First-principles data

According to DFT-PBEsol, TiIrGe (P-6m2) has a unit-cell volume (3 atoms) of 44.20 Å³.
According to DFT-r2SCAN, Cd2GeSiO6 (R3) has a unit-cell volume (hexagonal axes) of 324.8 Å³ and a number of formula units Z of 3.
At the DFT-r2SCAN level, Nb4RuPt3 (Pmmm) shows a unit-cell volume of 128.2 Å³ and a number of atoms in the cell of 8.
According to DFT-r2SCAN, Mn10Ir16P3 (Cmmm) has a unit-cell volume (Z = 2) of 796.3 Å³.
At the r2SCAN0 level, RbBa7Sr8O16 (C2/m) shows a unit-cell volume (Z = 2) of 1211 Å³ and a volume per atom of 18.92 Å³.
At the DFT-PBEsol level, Cs2TeI4 (I4/mmm) shows a unit-cell volume (14 atoms) of 707.7 Å³ and a volume per atom of 50.55 Å³.
At the DFT-HSE06 level, In3PBi2 (P4/mmm) shows a unit-cell volume of 156.1 Å³, a number of atoms in the cell of 6 and a volume per atom of 26.02 Å³.
At the DFT-r2SCAN level, ordered ZnSe0.5Te0.5 (R3m) shows a unit-cell volume (hexagonal axes) of 307.3 Å³, a number of atoms in the cell of 12 and a volume per atom of 25.61 Å³.
According to revPBE+D3, BaV6O11 (P63/mmc) has a unit-cell volume of 383.8 Å³ and a number of atoms in the cell of 36.
According to DFT-PBEsol, Ba4P2FCl (C2/m) has a unit-cell volume (16 atoms) of 505.6 Å³.
According to DFT (LDA), GaAl4P2As3 (I-4m2) has a unit-cell volume (20 atoms) of 426.1 Å³.
At the DFT-HSE06 level, tantalum oxytrifluoride (TaOF3) (Cmcm) shows a unit-cell volume (20 atoms) of 350.0 Å³.
At the PET-OMat-S (machine-learned potential) level, FeSi-type ruthenium monosilicide (P2_13) shows a unit-cell volume of 106.1 Å³, a number of atoms in the cell of 8 and a volume per atom of 13.26 Å³.
According to r2SCAN+rVV10, AlSi2Bi (Pm) has a unit-cell volume of 1799 Å³, a number of atoms in the cell of 80 and a volume per atom of 22.49 Å³.
According to TPSS, NaLiS2 (P-6m2) has a unit-cell volume of 79.99 Å³, a number of formula units Z of 1 and a volume per atom of 20.00 Å³.
At the DFT-PBEsol level, Sn2Pb3Ge5 (R3m) shows a unit-cell volume (hexagonal axes) of 912.2 Å³, a number of formula units Z of 3 and a volume per atom of 30.41 Å³.
At the MACE-MPA-0 (machine-learned potential) level, SrPtGa6 (P4/mmm) shows a unit-cell volume (8 atoms) of 162.6 Å³.
At the MACE-MPA-0 (machine-learned potential) level, RuAl2Co (Fm-3m) shows a unit-cell volume (16 atoms) of 201.8 Å³.
According to MACE-MPA-0 (machine-learned potential), strontium (Sr) (Fm-3m) has a unit-cell volume (4 atoms) of 219.2 Å³.
According to DFT (LDA), Rh3SnGe2 (P6/mmm) has a unit-cell volume (6 atoms) of 99.36 Å³.
According to HSE06+D3, InGeS3 (P-31m) has a unit-cell volume (Z = 2) of 214.5 Å³.
At the DFT-r2SCAN level, Sc3CuSiS7 (P63) shows a unit-cell volume of 439.9 Å³, a number of formula units Z of 2 and a volume per atom of 18.33 Å³.
According to r2SCAN+U, V2SiO4 (Fddd) has a unit-cell volume of 608.7 Å³ and a number of formula units Z of 8.
According to DFT-r2SCAN, ZrPt2Zn (Fm-3m) has a unit-cell volume of 265.0 Å³ and a number of formula units Z of 4.